Calculated properties

antimony(0001)/hafnium oxide (101) (tetragonal zirconia structure)
functional: r2SCAN+rVV10 with HSE06 band edges
electron barrier: 2.62 eV

monolayer MoTe2 on Ru(10-11)
functional: r2SCAN+rVV10 with HSE06 band edges
remark: this method failed a lab check: a barrier's change between two contacts, against spectra
electron barrier: 0.821 eV
hole barrier: 0.555 eV

hexagonal titanium(10-11)/tetragonal barium ditelluride (101) Schottky contact, lattice match 2
functional: r2SCAN+rVV10 with HSE06 band edges
remark: this method failed a lab check: a barrier's change between two metals on one substrate
electron barrier: 1.22 eV
hole barrier: -0.140 eV

hexagonal ruthenium(0001)/indium monoselenide (0001) (P-6m2) Schottky contact
functional: r2SCAN+rVV10 with HSE06 band edges
remark: this method failed a lab check: a barrier's change between two metals on one substrate
electron barrier: 0.00 eV
hole barrier: 1.10 eV

orthorhombic nickel monosilicide (001)/tetragonal zirconium silicate (110) Schottky contact
functional: r2SCAN+rVV10 with HSE06 band edges
remark: this method failed a lab check: a barrier's change between two metals on one substrate
electron barrier: 1.46 eV
hole barrier: 5.03 eV

ML α-In2Se3 (tetrahedral indium down) on a Nb2CS2 electrode
functional: r2SCAN+rVV10 with HSE06 band edges
remark: this method failed a lab check: a barrier's change between two contacts, against spectra
electron barrier: 1.31 eV
hole barrier: 0.224 eV

Ir2Si–silicon(110) interface, with Mg segregated at the interface
functional: r2SCAN with HSE06 band edges
remark: this method failed its lab check
electron barrier: 0.72 eV
hole barrier: 0.40 eV

rhodium(001)/calcium molybdate (001) (scheelite structure)
functional: r2SCAN+rVV10 with HSE06 band edges
electron barrier: 1.03 eV

titanium monoboride–β-Ga2O3(010) interface
functional: r2SCAN with HSE06 band edges
remark: this method failed its lab check
electron barrier: 0.03 eV
hole barrier: 4.15 eV

titanium nitride (001)/silicon nitride (0001) (α-silicon nitride structure)
functional: r2SCAN+rVV10 with HSE06 band edges
electron barrier: 3.55 eV

hexagonal niobium nitride (10-10)/tetragonal hafnium silicate (110) Schottky contact
functional: r2SCAN+rVV10 with HSE06 band edges
remark: this method failed a lab check: a barrier's change between two metals on one substrate
electron barrier: 3.89 eV
hole barrier: 3.40 eV

Ru2Si–germanium(111) interface
functional: r2SCAN with HSE06 band edges
electron barrier: 0.78 eV
hole barrier: -0.12 eV